DFT-r2SCAN gives Li3Ir2H9 [P63/mmc] an energy above the convex hull of 31 meV atom⁻¹, a crystal binding energy relative to isolated atoms of 3.21 eV atom⁻¹, a theoretical density of 5.71 g/cc and a spin-orbit-corrected formation energy per atom of -0.349 eV atom⁻¹.

DFT-r2SCAN predicts that KTlMgF$_4$ [I4mm] has an energy above the convex hull of 33 meV atom⁻¹, a crystal binding energy relative to isolated atoms of 4.23 eV atom⁻¹, a theoretical density of 5.25 g/cc and a spin-orbit-corrected formation energy per atom of -3.033 eV atom⁻¹.

r2SCAN+U predicts that Rb$_3$MnO$_3$ [P2$_1$/c] has an energy above the convex hull of 0.0 meV atom⁻¹ and a theoretical density of 4.19 g/cc.

r2SCAN+U predicts that MgGe4V2O12 [P1] has an energy above the convex hull of 43 meV atom⁻¹ and a theoretical density of 4.43 g/cc.

DFT-r2SCAN predicts that Ba$_5$AgP [P2$_1$/m] has an energy above the convex hull of 43 meV atom⁻¹, a crystal binding energy relative to isolated atoms of 2.83 eV atom⁻¹ and a theoretical density of 4.20 g/cc.

r2SCAN+rVV10 predicts that RbLaPuBr$_6$ [P$\bar{3}$1c] has an energy above the convex hull of 74 meV atom⁻¹, a crystal binding energy relative to isolated atoms of 3.98 eV atom⁻¹, a theoretical density of 4.38 g/cc and a spin-orbit-corrected formation energy per atom of -1.980 eV atom⁻¹.

r2SCAN+U predicts that GdMn$_3$V$_4$O$_{12}$ [R$\bar{3}$] has an energy above the convex hull of 40 meV atom⁻¹ and a theoretical density of 5.78 g/cc.

r2SCAN+rVV10 predicts that RbBiH$_2$F$_8$ [P$\bar{1}$] has an energy above the convex hull of 43 meV atom⁻¹, a crystal binding energy relative to isolated atoms of 3.41 eV atom⁻¹, a theoretical density of 4.25 g/cc and a spin-orbit-corrected formation energy per atom of -2.100 eV atom⁻¹.

r2SCAN+U gives monoclinic Na3UI2Cl6 [C2/m] an energy above the convex hull of 85 meV atom⁻¹ and a theoretical density of 3.33 g/cc.

DFT-r2SCAN predicts that LiNd$_2$HO$_3$ [Immm] (remark: 4f levels left out) has an energy above the convex hull of 0.0 meV atom⁻¹ and a theoretical density of 7.02 g/cc.

r2SCAN+rVV10 gives TeSe2 [R-3m] an energy above the convex hull of 19 meV atom⁻¹, a crystal binding energy relative to isolated atoms of 2.63 eV atom⁻¹, a theoretical density of 5.64 g/cc and a spin-orbit-corrected formation energy per atom of 0.016 eV atom⁻¹.

DFT-r2SCAN predicts that SrCaBiCmO$_6$ [P$\bar{1}$] has an energy above the convex hull of 17 meV atom⁻¹, a crystal binding energy relative to isolated atoms of 5.26 eV atom⁻¹, a theoretical density of 7.58 g/cc, a total magnetic moment of 0.00 μB per formula unit and a spin-orbit-corrected formation energy per atom of -2.507 eV atom⁻¹.

DFT-r2SCAN gives Gd$_3$FeAlS$_7$ [P6$_3$] an energy above the convex hull of 8 meV atom⁻¹, a crystal binding energy relative to isolated atoms of 5.25 eV atom⁻¹ and a theoretical density of 5.16 g/cc.

DFT-r2SCAN gives Ca$_2$Al$_2$Sn$_2$O$_9$ [Pbcn] an energy above the convex hull of 0.0 meV atom⁻¹, a crystal binding energy relative to isolated atoms of 5.68 eV atom⁻¹, a theoretical density of 4.64 g/cc and a spin-orbit-corrected formation energy per atom of -2.785 eV atom⁻¹.

DFT-r2SCAN gives β-TaON an energy above the convex hull of 0.0 meV atom⁻¹, a crystal binding energy relative to isolated atoms of 7.37 eV atom⁻¹, a theoretical density of 10.95 g/cc and a spin-orbit-corrected formation energy per atom of -2.173 eV atom⁻¹.

DFT-r2SCAN gives Tb$_3$ONSe$_2$ [C2/m] (remark: 4f levels left out) an energy above the convex hull of 2 meV atom⁻¹ and a theoretical density of 7.52 g/cc.

DFT-r2SCAN predicts that CaLaB$_5$O$_{10}$ [P2$_1$/c] has an energy above the convex hull of 0.0 meV atom⁻¹, a crystal binding energy relative to isolated atoms of 6.82 eV atom⁻¹ and a theoretical density of 3.86 g/cc.

r2SCAN+rVV10 gives FeGeOTe [Pbcm] an energy above the convex hull of 275 meV atom⁻¹, a crystal binding energy relative to isolated atoms of 4.08 eV atom⁻¹, a theoretical density of 6.14 g/cc and a spin-orbit-corrected formation energy per atom of -0.496 eV atom⁻¹.

DFT-r2SCAN gives ordered Ba$_{0.5}$Ca$_{0.5}$MoO$_4$ [I$\bar{4}$m2] an energy above the convex hull of 84 meV atom⁻¹, a crystal binding energy relative to isolated atoms of 5.85 eV atom⁻¹ and a theoretical density of 4.02 g/cc.

DFT-r2SCAN gives GeO$_2$ [Pna2$_1$] an energy above the convex hull of 73 meV atom⁻¹, a crystal binding energy relative to isolated atoms of 4.93 eV atom⁻¹ and a theoretical density of 3.76 g/cc. In the lab, GeO2 (amorphous) shows a density of 3600 kg/m³, or 3.6 g/cm³. In the lab, GeO2 (phase not stated) shows a cohesive energy of 340.9 kcal/mol, or 4.928 eV per atom.

r2SCAN+U gives CoV$_3$(PO$_4$)$_4$ [P1] an energy above the convex hull of 46 meV atom⁻¹ and a theoretical density of 3.60 g/cc.

r2SCAN+rVV10 gives Tl2SbOF5 [I4mm] an energy above the convex hull of 51 meV atom⁻¹, a crystal binding energy relative to isolated atoms of 3.77 eV atom⁻¹, a theoretical density of 6.71 g/cc and a spin-orbit-corrected formation energy per atom of -2.076 eV atom⁻¹.

r2SCAN+rVV10 predicts that Cs$_3$HoSb$_2$ [Ibam] (remark: 4f levels left out) has an energy above the convex hull of 19 meV atom⁻¹, a theoretical density of 4.58 g/cc and a spin-orbit-corrected formation energy per atom of -0.825 eV atom⁻¹.

r2SCAN+rVV10 gives tetragonal Na2SrBiH (sodium strontium bismuth hydride) [P4/mmm] an energy above the convex hull of 24 meV atom⁻¹, a crystal binding energy relative to isolated atoms of 2.47 eV atom⁻¹, a theoretical density of 4.68 g/cc and a spin-orbit-corrected formation energy per atom of -0.641 eV atom⁻¹.

r2SCAN+rVV10 gives C$_5$H$_4$BrClCuN [P2$_1$/c] an energy above the convex hull of 286 meV atom⁻¹, a crystal binding energy relative to isolated atoms of 4.68 eV atom⁻¹ and a theoretical density of 2.57 g/cc.

DFT-r2SCAN gives tetragonal intermetallic Ti2Ni2AlBi [I-42d] an energy above the convex hull of 49 meV atom⁻¹, a crystal binding energy relative to isolated atoms of 4.55 eV atom⁻¹, a theoretical density of 7.37 g/cc and a spin-orbit-corrected formation energy per atom of -0.432 eV atom⁻¹.

r2SCAN+U gives SrNpHfO$_6$ [P$\bar{3}$1c] an energy above the convex hull of 85 meV atom⁻¹ and a theoretical density of 7.08 g/cc.

r2SCAN+rVV10 predicts that trigonal AgCdScCl6 (silver cadmium scandium chloride) [P-31c] has an energy above the convex hull of 12 meV atom⁻¹, a crystal binding energy relative to isolated atoms of 3.57 eV atom⁻¹ and a theoretical density of 3.67 g/cc.

r2SCAN+U+rVV10 gives RbTl$_2$MnCl$_6$ [P2$_1$/c] an energy above the convex hull of 88 meV atom⁻¹, a theoretical density of 4.40 g/cc and a spin-orbit-corrected formation energy per atom of -1.383 eV atom⁻¹.

r2SCAN+rVV10 predicts that KTl$_3$In$_2$Cl$_6$ [C2/m] has an energy above the convex hull of 67 meV atom⁻¹, a crystal binding energy relative to isolated atoms of 3.04 eV atom⁻¹, a theoretical density of 4.79 g/cc and a spin-orbit-corrected formation energy per atom of -1.228 eV atom⁻¹.

r2SCAN+U predicts that Cs$_7$Ni$_4$F$_{15}$ [P2$_1$/c] has an energy above the convex hull of 0.0 meV atom⁻¹ and a theoretical density of 4.91 g/cc.

DFT-r2SCAN gives Sc$_2$TiO$_5$ [Pnma] an energy above the convex hull of 32 meV atom⁻¹, a crystal binding energy relative to isolated atoms of 7.00 eV atom⁻¹ and a theoretical density of 4.06 g/cc.